Simulation summary

- Rh$_3$Ni$_3$Ag$_2$Al$_8$ (P4/mmm): GGA-PBEsol unit cell volume 213.3 Å³, number of atoms in the cell 16
- Al3GaBi4 (P-43m): GGA-PBE unit cell volume (8 atoms) 269.1 Å³
- LiAlSnTa$_2$WO$_{12}$ (P$\bar{4}$2$_1$m): r²SCAN unit cell volume (Z = 2) 399.2 Å³
- Ni8AuCoSn2 (P3m1): GGA-PBEsol unit cell volume 148.8 Å³, number of formula units Z 1
- Au3Ag4In2 (C2/m): GGA-PBEsol unit cell volume 318.2 Å³, number of formula units Z 2, volume per atom 17.68 Å³
- GdThTe6 (Amm2): r2SCAN+rVV10 unit cell volume 496.5 Å³, number of atoms in the cell 16
- Ni$_2$Be$_3$Si (P$\bar{3}$m1): r²SCAN unit cell volume 55.56 Å³, number of atoms in the cell 6, volume per atom 9.260 Å³
- AuZn2Ga (P21/m): r²SCAN unit cell volume 132.9 Å³, number of atoms in the cell 8, volume per atom 16.61 Å³
- HfPd$_2$ (I4/mmm): r²SCAN unit cell volume 101.0 Å³, number of formula units Z 2
- Cs$_2$PtH$_4$ (I4/mmm): PET-MAD-S 1.6 (machine-learned potential) unit cell volume 340.9 Å³, number of formula units Z 2, volume per atom 24.35 Å³
- Ca$_4$Mg (P$\bar{4}$2$_1$c): MEAM (force field) unit cell volume (10 atoms) 399.4 Å³
- RhIrO$_4$ (P2$_1$/c): r²SCAN unit cell volume 125.9 Å³, number of formula units Z 2
- TaRu$_2$Co (P4/mmm): GGA-PBE unit cell volume 55.75 Å³, number of formula units Z 1, volume per atom 13.94 Å³
- SrPdCuAl5 (Imm2): r²SCAN unit cell volume (Z = 2) 293.9 Å³, volume per atom 18.37 Å³
- WCrN$_2$ (P3m1): GGA-PBEsol (remark: doubtful) unit cell volume 72.50 Å³, number of atoms in the cell 8
- Mn2GeI6 (P-31m): r2SCAN+U+rVV10 unit cell volume (Z = 1) 310.8 Å³
- Li2TaNbO6 (Amm2): vdW-DF2 unit cell volume (20 atoms) 296.5 Å³
- Y$_3$NpH$_8$ (Pm$\bar{3}$m): GGA-PBEsol (remark: not the ground state) unit cell volume (12 atoms) 137.4 Å³, volume per atom 11.45 Å³
- Y$_3$AsTe$_2$Cl$_2$ (Cmmm): r²SCAN unit cell volume 494.7 Å³, number of atoms in the cell 16, volume per atom 30.92 Å³
- MgZn$_2$Te$_3$ (P$\bar{3}$m1): r²SCAN unit cell volume (Z = 1) 147.1 Å³
- Ta3NbAsBi3 (Cm): PET-OMAD-S (machine-learned potential) unit cell volume (Z = 2) 337.0 Å³
- K$_5$CuO$_2$S (P4/mmm): r2SCAN+rVV10 unit cell volume (Z = 1) 233.0 Å³, volume per atom 25.89 Å³
- RhPtZn$_4$ (C2/m): r²SCAN unit cell volume 165.7 Å³, number of atoms in the cell 12
- Ga$_2$CO (R$\bar{3}$m): GGA-PBEsol unit cell volume (hexagonal axes) 264.4 Å³, number of atoms in the cell 24